Simulation summary

* P2RhSi3 in P1, No. 1: r2SCAN meta-GGA incompressibility 128 GPa